PET-OMat-S (machine-learned potential) predicts that lanthanum hexaboride (Pm3̄m) has a cell volume of 71.73 Å³ and a number of formula units Z of 1.
r2SCAN+U+rVV10 gives KMn₂Cl₆ (I4̄2m) a unit cell volume (Z = 2) of 445.9 Å³.
r²SCAN gives Rb2SrSe2O8 (R-3m) a cell volume V (hexagonal axes, Z = 3) of 631.6 Å³ and a volume per atom of 16.19 Å³.
PBEsol gives Fe₆AgSn₄ (R3̄m) a cell volume (hexagonal axes, Z = 3) of 505.9 Å³.
r²SCAN predicts that niobium diboride (R3̄m) has a conventional cell volume (hexagonal axes, Z = 6) of 177.7 Å³ and a volume per atom of 9.870 Å³.
r²SCAN gives Ni₅GeSb (P4/mmm) a cell volume V of 89.39 Å³ and a number of atoms in the cell of 7.
r2SCAN+rVV10 gives lithium aluminum disulfide (R3̄m) a volume of the conventional unit cell (hexagonal axes) of 188.6 Å³ and a number of atoms in the cell of 12.
PBE gives In₂NAs (P4̄m2) a volume of the conventional unit cell (Z = 1) of 88.42 Å³.